Calculated properties

According to PBEsol, LaAuCuGa2 (P4/nmm) has an E$_f$ of -0.58 eV/atom.
At the HSE06 level, B3P2N (P3m1) shows an E$_f$ of -0.33 eV/atom.
According to SevenNet-0 (machine-learned potential), Mn$_5$Cu (Cmmm) (remark: doubtful: it relaxed to a cell whose proportions differ from the given one's by over 8%) has an E$_f$ of 0.22 eV/atom.
According to BEEF-vdW, TaMoRhPt (Pmmm) has an E$_f$ of -0.44 eV/atom.